DFT results

Zr8C4N3 (space group P4_332, No. 212) was studied in r2SCAN+rVV10, where its magnetic moment equals 0.00 μB per formula unit.

Within r²SCAN, Ta3C2 (space group R-3, No. 148) is found to have a magnetic moment of 0.00 μB per formula unit.

Within r²SCAN, Ga16Rh7Ti6 (space group Fm-3m, No. 225) is found to have a magnetic moment of 0.00 μB per formula unit.

Within r²SCAN, Mn2Ga3 (space group P4/m) (remark: other calculations of this phase find no net moment) is found to have a magnetic moment of 6.24 μB per formula unit.

Y4GaTe3 (space group Cmcm) was studied in r²SCAN, where its magnetic moment equals 0.00 μB per formula unit.

Within GGA-PBEsol, Al15NbTa2Zr2 (space group P4/mmm, No. 123) is found to have a magnetic moment of 0.00 μB per formula unit.

TcTiCa2O6 (space group P2_1/c, No. 14) was studied in r²SCAN, where its magnetic moment equals 0.00 μB per formula unit.

Na4Pa3O10 (space group I4/mmm) was studied in r²SCAN, where its magnetic moment equals 0.00 μB per formula unit.